CsK<sub>3</sub>Cl<sub>4</sub> in Pm-3m, no. 221 by HSE06 (remark: doubtful: it includes the strain energy of another functional's geometry) => mixing energy relative to KCl and CsCl in the Fm-3m structure 35.03 meV/atom